Simulation summary

At the HSE03 level, anatase titanium dioxide ((001) biaxial strain, ε = +2%) shows a calculated band-gap energy of 3.2 eV. As measured, unstrained TiO2 (anatase, I41/amd) has a band gap of 3.25 eV.
According to GW (G0W0 from r²SCAN), Cs2SiP2 (space group Ibam) (start: r²SCAN) has a calculated band-gap energy of 2.6 eV.